Simulation summary

PBE+U gives tetragonal Sr4ReCrO8 [P4/mmm, no. 123] a unit-cell volume of 197.5 Å³, a number of atoms in the cell of 14 and a volume per atom of 14.11 Å³.